Computed values

## AcTaO4 (P21/c)
HSE06 hybrid DFT results
computed lowest direct bandgap: 5.78 eV